DFT results

formula & symmetry & case & theory & remark & result \\
\hline
triclinic RbZrF5 & P-1 & - & PBE0 & - & electronic contribution to the dielectric constant 2.28; lowest zone-center optical phonon frequency 36 cm-1; highest Γ-point phonon frequency including LO–TO splitting 626 cm-1 \\
Ti3Al(0001)/hexagonal GaN(11-20) junction & - & - & r2SCAN+rVV10 & this method failed a lab check: work of separation & ideal work of separation (W_sep) 3.24 J/m2 \\
Sc5Tl3 & P4/mmm & - & AM05 & - & density of electronic states g(E) within roughly 0.2 eV on either side of the Fermi level 1.194 states/eV per atom \\
cubic ordered Mg0.25Cd0.75O & P-43m & for T = 300 K & r2SCAN & - & lattice component of thermal conductivity (κ_l) 10 W/m·K; lattice thermal conductivity without isotope scattering 11 W/m·K; lattice thermal conductivity including grain-boundary scattering (100 nm grains) 6.3 W/m·K; phonon thermal diffusivity 4.6 mm²/s; isochoric volumetric heat capacity 2.26 MJ/(m³ K); heat-capacity-weighted anharmonic phonon linewidth as a percentage of frequency 1.2 \\
orthorhombic Rb3IO5 & Cmcm & - & r2SCAN & - & mean Bader basin volume V_Bader of Rb 25.8 Å^3; mean Bader basin volume V_Bader of I 10.8 Å^3; mean Bader basin volume V_Bader of O 17.3 Å^3 \\
tetragonal Nb5Mo3 & P4/mmm & (100)-plane biaxial strain: -2% & PBEsol & - & frequency of the lowest Γ-point optical mode (negative values denote imaginary frequencies) 56.18 cm-1 \\
orthorhombic LiCuUS3 & Cmcm & - & r2SCAN & - & energy above hull (E_hull) 31 meV/atom; cohesive energy of the solid 4.66 eV per atom; mass density 5.50 g/cm³; formation energy with SOC -1.359 eV per atom \\
rhombohedral Na3In3SnO8 & R-3m & - & r2SCAN & - & density of states effective mass for electrons 0.33 m_0; effective conduction band density of states (300 K) 4.7e+18 cm^-3; energy separation between the two lowest conduction bands 3.76 eV; valence-band hole effective mass 4.3 m_0; effective hole mass for density of states calculations 12 m_0; valence band effective density of states N_v at 300 K 1e+21 cm^-3 \\
cubic PdAsS & P213 & - & r2SCAN & - & Fermi velocity v_F (rms) 0.32 ×10⁶ m/s; total DOS at the Fermi level (both spins) 0.60 per eV per atom; λ_tr 0.51; λ_tr-weighted median phonon energy 23 meV; median phonon energy weighted by contribution to the resistivity at 77 K 14 meV \\
GaTeS (S fraction 0.5) & P63/mmc & chemically disordered alloy & HSE06 & - & calculated band-gap energy (incl. SOC) 1.71 eV; calculated minimum vertical gap between the valence and conduction bands 1.86 eV; calculated bandgap bowing coefficient b -0.59 eV \\
orthorhombic BaLaAg10 & Pmmm & - & r2SCAN & - & V_zz at the Ba nucleus 10.1 ×10²¹ V/m²; EFG asymmetry parameter η at the Ba site 0.13; absolute value of the nuclear quadrupole coupling constant of barium 57.8 MHz; Ba NQR frequency ν_NQR (highest line) 29.0 MHz; V_zz at the La nucleus 8.57 ×10²¹ V/m²; EFG asymmetry parameter η at the La site 0.23 \\
LiCo6Ge6 & P6/mmm & (10-11) surface, 7.5 Å film & PBEsol & - & average nearest-neighbor distance 2.364 angstrom; slab thickness between the outermost nuclei 6.335 angstrom; minimum interatomic distance 2.261 angstrom \\